First-principles data

With DFT-PBEsol, we obtain for monoclinic ordered Sr2AsCl0.5Br0.5 [P2/m, monoclinic] a cell volume V of 248.5 Å³ and a number of atoms in the cell of 8. Calculations on monoclinic Ba4Hg2As3P [Cm, monoclinic] with DFT-PBEsol yield a unit cell volume of 617.9 Å³, a number of formula units Z of 2 and a volume per atom of 30.89 Å³. Calculations on TiAgPt2 [P-6m2] with DFT (LDA) yield a volume of the unit cell (4 atoms) of 60.17 Å³. Calculations on B2PSb [I-42d] with DFT-r2SCAN yield a volume of the conventional unit cell of 232.0 Å³ and a number of atoms in the cell of 16.